Calculated properties

Cs2SnVBr6 (Fm-3m) by r²SCAN+U+rVV10 → energy separation to the next valence band of the same spin 0.00 eV
MnSb2Se4 (C2/m) by r²SCAN+rVV10 → conduction-band effective mass 0.36 mₑ
B7LiMn2 (Pm, #6) by r2SCAN meta-GGA → modulus of rigidity 144 GPa, Young's modulus 356 GPa
ordered Hf0.5Ti0.5F3 (R-3m, #166), (01-12) surface, F-terminated, with HfTiF4 beneath by r²SCAN+U → surface relaxation Δz of the outer F atoms (relative to the slab center, outward positive) -0.02 Å
Mg3HfZr2N6 (C2/m) by r2SCAN meta-GGA → bulk modulus divided by modulus of rigidity 1.40, longitudinal speed of sound 7.71 km/s, transverse acoustic velocity 4.66 km/s, Debye velocity 5.15 km/s, θ_Debye 682 K, amorphous limit of the lattice thermal conductivity 1.9 W m-1 K-1
AmOS (Cmce, #64) by r2SCAN meta-GGA → number of electrons in occupied 3p states per S atom 4.2, sulfur 3p band centre (filled states only, valence band top at zero) -3.68 eV
Cd2HgO3 (Imm2, #44), (010) surface, 10.8 Å film by HSE06 hybrid DFT → surface EA 5.36 eV
Hf2Zr8MnSb5 (I422) by r2SCAN meta-GGA → number of electrons in occupied 5d states per Hf atom 3.2, barycentre of the filled part of the Hf 5d band referenced to the Fermi energy -1.95 eV, number of electrons in occupied 4d states per Zr atom 3.2, barycentre of the filled part of the Zr 4d band referenced to the Fermi energy -1.74 eV, number of electrons in occupied 3d states per Mn atom 5.5, barycentre of the filled part of the Mn 3d band referenced to the Fermi energy -2.86 eV
silver plumbite (C2/c, #15) by r2SCAN meta-GGA → ⟨V_Bader⟩(Ag) 20.1 Å^3, ⟨V_Bader⟩(Pb) 23.6 Å^3, ⟨V_Bader⟩(O) 12.3 Å^3
Ca2Pt3Si4Zn (P-4m2, #115) by r2SCAN meta-GGA → Drude plasma frequency in the a direction 5.8 eV, plasma energy along the c axis 4.0 eV
BaIO6Sc (P312, #149) by r2SCAN meta-GGA → number of electrons in occupied 2p states per O atom 5.0, oxygen 2p band centre (filled states only, valence band top at zero) -1.83 eV
Lu3Cu4Ge4 (Immm) by r2SCAN meta-GGA → first-neighbor distance r(Cu–Ge) 2.44 Å, first-neighbor distance r(Lu–Ge) 2.87 Å
Ca4YO(BO3)3 (Cm) by r2SCAN meta-GGA → incompressibility 109 GPa
GeMn2S4 (Pnma, #62), at 300 K by r2SCAN meta-GGA → lattice thermal conductivity κ_L in the a direction 1.6 W m-1 K-1, κ_ph ∥ b 2.4 W m-1 K-1, lattice thermal conductivity along the c axis 3.1 W m-1 K-1
ordered Cs0.5Rb0.5CN (Pmm2, #25) by DFT (PBEsol) → mean atomic volume 28.2 Å^3/atom
silicon nitride (P6_3/m, #176), migration of the Ag interstitial, β-phase, q = 0, unpaired electrons: 1 by HSE06 hybrid DFT → migration barrier E_m in the [0 0 1] direction 0.07 eV
Ni2Pd6Ti (C2/m, #12) by r²SCAN + SOC → μ_orb of Ti (spins ∥ b) -0.002 μ_B, μ_orb of Ni (spins ∥ b) 0.064 μ_B
AgInLiSc (F-43m, #216) by r2SCAN meta-GGA → interband contribution to ε_2 at 3 eV 17, interband contribution to ε_2 at 5 eV 9.3
C11H11ClO3 (P2_1, #4) by r²SCAN+rVV10 → number of electrons in occupied 3p states per Cl atom 5.0, chlorine 3p band centre (filled states only, valence band top at zero) -4.23 eV
Ca2Ir2ZnSn3 (Cm) by r2SCAN meta-GGA → incompressibility 76 GPa
LaMgPt (P2_1/m, #11) by r2SCAN meta-GGA → computed bandgap 0.00 eV
CaLaMgO6Ta (Pc, #7) by r2SCAN meta-GGA → density ρ 6.47 g/cm^3, energy relative to competing phases -23 meV per atom, energy of cohesion 6.67 eV/atom
orthorhombic yttrium cobaltite, at 600 K by r²SCAN+U → median free path of the heat carriers 24 nm, v_median of heat-carrying phonons 3.8 km/s, median relaxation time of heat-carrying phonons 5.0 ps
CaCu2Eu2O6 (C2/c, #15) by r²SCAN+U → electric field gradient V_zz at Ca 4.30 ×10²¹ V/m², calcium electric field gradient (EFG) asymmetry parameter 0.63, Ca quadrupolar coupling constant C_Q (absolute value) 4.24 MHz, max. NQR freq. (Ca) 0.871 MHz, electric field gradient V_zz at Cu -9.36 ×10²¹ V/m², copper electric field gradient (EFG) asymmetry parameter 0.26
C2H2Cl4 (P2_12_12_1, #19) by r²SCAN+rVV10 → ⟨V_Bader⟩(C) 7.0 Å^3, ⟨V_Bader⟩(H) 5.4 Å^3, ⟨V_Bader⟩(Cl) 28.6 Å^3
BiCa2OSbSr2 (I4mm, #107), at 600 K by r²SCAN+rVV10 → frequency ω at which the normalized cumulative κ_L of 100 nm grains reaches 50% 54 1/cm, frequency ω at which the normalized cumulative κ_L of 100 nm grains reaches 90% 214 1/cm
YAsO4 (I41/a), on the lattice of ScAsO4 by HSE06 hybrid DFT → computed E_g^dir 7.039 eV
CrSi3W4 (I4/mcm, #140) by r2SCAN meta-GGA → mean atomic volume 13.8 Å^3/atom
HfZr2TiN4 (P2/m) by HSE06 hybrid DFT → computed bandgap 0.00 eV
NiSi2/AlGaAs2 (001) metal-semiconductor junction by r2SCAN meta-GGA → energy per unit interface area 0.41 J/m²
BiO8P2Sc (P-3m1, #164) by r2SCAN meta-GGA → first-neighbor distance r(P–O) 1.52 Å, first-neighbor distance r(Sc–O) 2.07 Å, first-neighbor distance r(Bi–O) 2.50 Å
CH3CsN2O (P2_12_12_1, #19), n-type conduction by HSE06 + SOC → Seebeck coefficient α for a doping density of 1e+18/cm³ at 300 K -462 μV K⁻¹, Seebeck coefficient α for a doping density of 1e+19/cm³ at 300 K -268 μV K⁻¹, Seebeck coefficient α for a doping density of 1e+20/cm³ at 300 K -104 μV K⁻¹